DFT results

Calculations on Te substituting for Si at the NiSi(100)/Si(111) interface (1.3×10¹⁴ atoms/cm²) with r²SCAN (remark: the contact is strongly strained; an idealized interface; this method failed its lab check) yield a substitutional impurity energy in the bulk of the silicon, referenced to the principal interfacial site of 1.48 eV, an energy at the substitutional site in the sixth Si atomic layer relative to the main interface site of 1.28 eV, a site energy when replacing a host atom in the third silicon atomic layer, with the main interface site taken as zero of 0.61 eV, an E_rel (substitutional, Si atomic layer 2, main interface site = 0) of 0.36 eV, an energy of the substitutional solute in the first atomic layer on the Si side, relative to the primary interface site of 0.00 eV and a ΔE (substituting for Si in bulk NiSi, relative to the main interface site) of 1.29 eV. Calculations on Be in place of Si at the interface of GaP on Si(001) (1.69×10¹⁴ per cm²) with r²SCAN yield a substitutional impurity energy in the bulk of the silicon, referenced to the principal interfacial site of 1.06 eV, a ΔE (substituting for Si in Si atomic layer 7, with respect to the main interfacial site) of 1.06 eV, a site energy when replacing a host atom in the third silicon atomic layer, with the main interface site taken as zero of 1.05 eV, an E_rel (substitutional, Si atomic layer 2, main interface site = 0) of 0.73 eV and an energy of the substitutional solute in the first atomic layer on the Si side, relative to the primary interface site of 0.00 eV. Calculations on the O interstitial at the interface between Si0.75Ge0.25 and the Si(110) substrate (1.19×10¹⁴ atoms/cm²) with r²SCAN (remark: the alloy is an ordered stand-in) yield an energy difference, interstitial in the Si interior minus principal interface site of 0.11 eV, a relative energy of the interface interstitial (main interface site as zero) of 0.00 eV and an E(interstitial in Si0.75Ge0.25 bulk) − E(main interface site) of 0.01 eV.